First-principles data

Zr2Pt9Sb (P4/mmm) was studied in DFT-r2SCAN, where its unscreened plasma frequency equals 2.20 eV, its v_F,rms equals 3.20 ×10⁵ m/s, its electrical resistivity times electron MFP equals 34.5 ×10⁻¹⁶ Ω m², its lowest Drude plasma frequency equals 1.44 eV, its ħω_p (max) equals 2.50 eV and its resistivity scaling figure of merit ρλ for the best axis equals 26.8 ×10⁻¹⁶ Ω m².